formula & space group & case & functional & result \\
\hline
half-Heusler MgLiSb & No. 216 & - & PBE0@PBE & calculated minimum direct band gap 3.137 eV \\
wurtzite aluminium nitride & - & C-H pair (C$_{N}$–H$_{i}$) & HSE06 hybrid DFT & metastable ε(+2/+3) − E$_v$ 0.21 eV; metastable E$_c$ − ε(+2/+3) 5.39 eV; metastable ε(−2/−1) − E$_v$ 3.27 eV; metastable E$_c$ − ε(−2/−1) 2.33 eV \\
(111)-oriented perovskite-type Rh$_3$LaB surface & - & LaRh$_3$-terminated, with B beneath & r2SCAN meta-GGA & work function 3.7 eV \\
orthorhombic MoTiV$_2$S$_8$ & No. 25 & - & r2SCAN meta-GGA & net magnetic moment μ 0.1 μ_B/atom \\
monoclinic Sn$_2$Ba$_3$S$_7$ & No. 14 & - & r2SCAN+rVV10 & hole effective mass along b 1.6 m_e; m$_h$* (18° from a) 3.5 m_e; hole mass 18° off the ab-plane normal 6.4 m_e \\
Gd3Si6N11 & P4bm & - & r2SCAN meta-GGA & calculated VBM–CBM gap 2.9 eV \\
hexagonal Al$_2$MnTi$_6$ & No. 189 & - & r2SCAN meta-GGA & mean atomic volume 16 Å³ per atom \\
orthorhombic dibarium germanate & No. 62 & at 300 kelvin & r2SCAN meta-GGA & lattice thermal conductivity κ$_L$ in the a direction 1.3 W/m·K; κ$_{ph}$ ∥ b 1.8 W/m·K; c-axis lattice thermal conductivity 1.8 W/m·K \\